Computed values

Crystal & Space group & Theory & Result & lab value \\
\hline
Pd4Cu2Ga & P1 & r2SCAN & energy above hull 73 meV/atom; cohesive energy 4.16 eV/atom; states at Fermi level 0.37 per eV per atom; unenhanced Sommerfeld coefficient 6.16 mJ/(mol K²); density 10.64 g/cm³ & - \\
In₄Zn₂Sc₃ & C2/m, No. 12 & r2SCAN & energy above hull 52 meV/atom; cohesive energy 3.16 eV/atom; states at Fermi level 0.48 per eV per atom; unenhanced Sommerfeld coefficient 10.26 mJ/(mol K²); density 6.45 g/cm³ & - \\
PuS & R-3m & r2SCAN & energy above hull 0.0 meV/atom; cohesive energy 5.28 eV/atom; states at Fermi level 0.45 per eV per atom; unenhanced Sommerfeld coefficient 2.12 mJ/(mol K²); density 10.34 g/cm³; formation energy with spin-orbit coupling -2.145 eV/atom & PuS (Fm-3m): density 10.6 g/cm³ (100% theoretical density), formation enthalpy -105 kcal/mol (298 K) \\
CoLaSiN & P4/nmm, No. 129 & r2SCAN & energy above hull 0.0 meV/atom; cohesive energy 5.65 eV/atom; states at Fermi level 0.36 per eV per atom; unenhanced Sommerfeld coefficient 3.40 mJ/(mol K²); density 6.62 g/cm³ & - \\